| compound | space group | method | plasma energy ħω_p [eV] | root-mean-square Fermi velocity [×10⁵ m/s] | product of electrical resistivity ρ and carrier mean free path λ [×10⁻¹⁶ Ω m²] | ωp,min [eV] | maximum plasma energy ħω_p [eV] | figure of merit ρλ along the optimal transport axis [×10⁻¹⁶ Ω m²] |
|---|---|---|---|---|---|---|---|---|
| IrCu2Al4 | Cmmm | r²SCAN | 5.07 | 7.75 | 16.2 | 4.67 | 5.50 | 13.3 |
| SmPd2Al3 | P6/mmm | r²SCAN | 5.48 | 7.19 | 12.4 | 5.38 | 5.54 | 11.6 |
| Cr4GeAsN2 | P-6m2 | r²SCAN | 2.41 | 4.35 | 38.1 | 0.89 | 2.88 | 26.6 |
| Sc2Zr3In3 | Pmmm | r²SCAN | 2.21 | 2.22 | 25.0 | 1.90 | 2.61 | 19.4 |
| Sc4Ta2In3C3 | C2/c | r²SCAN | 3.10 | 3.65 | 20.5 | 1.29 | 3.77 | 13.9 |
| Ta2VC2 | R-3m | r²SCAN | 5.05 | 6.14 | 12.3 | 4.77 | 5.56 | 10.7 |
| La4HfN5 | I4 | r²SCAN | 2.72 | 4.78 | 32.8 | 2.49 | 3.14 | 23.9 |
| Sr5Zn2Bi5 | C2/m | r2SCAN+rVV10 | 1.84 | 3.88 | 60.8 | 0.74 | 2.34 | 35.8 |
| PdPt2AgB | P4/mmm | r²SCAN | 2.37 | 5.27 | 51.9 | 2.26 | 2.42 | 42.9 |
| Sc3Rh4In | R-3m | r²SCAN | 2.18 | 3.94 | 43.9 | 2.14 | 2.26 | 42.3 |
| ScNbAl2 | P4/mmm | r²SCAN | 4.73 | 4.55 | 10.6 | 4.71 | 4.74 | 10.4 |